Computed values

ScHfN₂ (#166) | r²SCAN | spin polarization P of the electric current (P < 0 for minority spin) 0.00 % | lowest plasma frequency ω_p along any direction 6.51 eV | ħω_p (largest principal component) 6.86 eV | bulk resistivity times mean free path, ρ_0λ 10.8 10⁻¹⁶ Ω m² | ρλ along the best axis 10.2 10⁻¹⁶ Ω m² | resistivity scaling figure of merit ρ_0 × λ (worst axis) 11.2 10⁻¹⁶ Ω m²